DFT results

DFT-r2SCAN predicts that ThFe6Ni6 (P4/nmm) has a D_calc of 9.19 g/cm^3, an E_compound − E_competing phases of 51 meV atom⁻¹, a cohesive energy E_c of 4.90 eV atom⁻¹ and an electronic density of states at the Fermi level N(E_F) of 0.71 per eV per atom.
r2SCAN + spin-orbit coupling gives electrons in the conduction band of Ba2InO3Cl (P4/nmm) a maximum power factor per unit relaxation time (PF/τ) at 300 K of 2.8 ×10¹⁰ W/(m K² s), a maximum power factor per unit relaxation time (PF/τ) at 600 K of 8.9 ×10¹⁰ W/(m K² s) and a maximum power factor per unit relaxation time (PF/τ) at 900 K of 17 ×10¹⁰ W/(m K² s).